Calculated properties

[DFT (r2SCAN)] NbZn₅ (space group Cmmm, #65): ħω_p (intraband, unscreened) = 4.67 eV, lowest unscreened intraband plasma energy over electric-field directions = 4.03 eV, lowest plasmon energy = 14.30 eV, solar absorptance of an opaque sample = 48 %, T_lum (film thickness 10 nm) = 23 %, hyperbolic bandwidth = 0.00 eV